compound; symmetry; theory; remark; result
TiV2Al; P4/mmm; r²SCAN; The state that began with all its spins parallel has moments of quite other sizes, and lies 62 meV per spin above this order in r2SCAN, which is far less than in the model. So its spins don't follow the model, and none of these values can be relied on; average spin moment m_s per V site including the moments it induces 1.47 μ_B
GdSeF; P4/nmm; r²SCAN; -; average spin moment m_s per Gd site including the moments it induces 7 μ_B
cubic ScZrCo4; F-43m, no. 216; r²SCAN; -; average spin moment m_s per Co site including the moments it induces 0.94 μ_B
cubic dicesium lithium chromicyanide; Fm-3m, no. 225; r²SCAN; -; average spin moment m_s per Cr site including the moments it induces 3 μ_B
Ru2O5; C2/m; r²SCAN; With all its spins parallel, the crystal lies 106 meV per spin above this order in r2SCAN, which is far less than in the model. So its spins don't follow the model, and none of these values can be relied on; average spin moment m_s per Ru site including the moments it induces 1.86 μ_B
monoclinic EuGa2(SeO3)4; P2/m, no. 10; r2SCAN+U; -; average spin moment m_s per Eu site including the moments it induces 6.99 μ_B
SrCaNiF6; P-31c; r2SCAN+U; -; average spin moment m_s per Ni site including the moments it induces 2 μ_B
BaNiMo2O8; R-3; r2SCAN+U; -; average spin moment m_s per Ni site including the moments it induces 2 μ_B
tetragonal NbV2Rh3; P4/mmm, no. 123; r²SCAN; -; average spin moment m_s per V site including the moments it induces 1.08 μ_B
rhombohedral Ba2NiTcO6; R-3m, no. 166; r2SCAN+U; -; average spin moment m_s per Ni site including the moments it induces 2 μ_B
trigonal Tl3PbNi2F9; P-3m1, no. 164; r2SCAN+U; -; average spin moment m_s per Ni site including the moments it induces 2 μ_B
tetragonal Ti2IrAu; P4/mmm, no. 123; r²SCAN; -; average spin moment m_s per Ti site including the moments it induces 0.69 μ_B
CaEuAsCl; R3m; r2SCAN+U; -; average spin moment m_s per Eu site including the moments it induces 6.98 μ_B
hexagonal Y3NiAlS7; P63, no. 173; r²SCAN; -; average spin moment m_s per Ni site including the moments it induces 1.91 μ_B
Zn2Mn3O8; P63mc; r2SCAN+U; -; average spin moment m_s per Mn site including the moments it induces 3 μ_B
hexagonal strontium manganese trioxide; P63/mmc, no. 194; r²SCAN; -; average spin moment m_s per Mn site including the moments it induces 2.86 μ_B
cubic CoZn7; Fm-3m, no. 225; r²SCAN; -; average spin moment m_s per Co site including the moments it induces 1.08 μ_B
monoclinic Ag2CrF7; C2/c, no. 15; r2SCAN+U; -; "average spin moment m_s per Ag site including the moments it induces 0.50 μ_B; average spin moment m_s per Cr site including the moments it induces 2 μ_B"
monoclinic Fe(OH)Cl; P21/c, no. 14; r2SCAN+U+rVV10; -; average spin moment m_s per Fe site including the moments it induces 4 μ_B
cubic In2Rh2O7; Fd-3m, no. 227; r²SCAN; -; average spin moment m_s per Rh site including the moments it induces 1 μ_B
Ca2HfMoO6; P21/c; r2SCAN+U; -; average spin moment m_s per Mo site including the moments it induces 2 μ_B
tetragonal Y2ZrZn; P4/mmm, no. 123; r²SCAN; The state that began with all its spins parallel has lost its moments, and lies 27 meV per spin above this order in r2SCAN, which is far less than parallel spins do in the model. So its spins don't follow the model, and none of these values can be relied on; average spin moment m_s per Zr site including the moments it induces 0.96 μ_B
LaV2Ge2; I4/mmm; r²SCAN; With all its spins parallel, the crystal lies 58 meV per spin above this order in r2SCAN, which is far less than in the model. So its spins don't follow the model, and none of these values can be relied on; average spin moment m_s per V site including the moments it induces 1.36 μ_B
hexagonal AuVSe2; P63/mmc, no. 194; r²SCAN; -; average spin moment m_s per V site including the moments it induces 1.42 μ_B
tetragonal Rb3NiO2; P42/mnm, no. 136; r2SCAN+rVV10; -; average spin moment m_s per Ni site including the moments it induces 1 μ_B
cubic YHfCo4; F-43m, no. 216; r²SCAN; -; average spin moment m_s per Co site including the moments it induces 0.94 μ_B
tetragonal AgMn2InTe4; I-42m, no. 121; r²SCAN; -; average spin moment m_s per Mn site including the moments it induces 4.87 μ_B
BaCo2GeAs; I4mm; r²SCAN; The state that began with all its spins parallel has moments of quite other sizes, and lies 30 meV per spin above this order in r2SCAN, which is far less than in the model. So its spins don't follow the model, and none of these values can be relied on; average spin moment m_s per Co site including the moments it induces 0.83 μ_B
Zr2Fe2Ga; P4/mbm; r²SCAN; -; average spin moment m_s per Fe site including the moments it induces 1.64 μ_B
cubic Ba2InOsO6; Fm-3m, no. 225; r²SCAN; -; average spin moment m_s per Os site including the moments it induces 2.92 μ_B
Tl3Cd2MnF9; P-3m1; r2SCAN+U; -; average spin moment m_s per Mn site including the moments it induces 5 μ_B
orthorhombic YSc2Rh; Cmcm, no. 63; r²SCAN; -; "average spin moment m_s per Y site including the moments it induces 0.31 μ_B; average spin moment m_s per Sc site including the moments it induces 0.31 μ_B"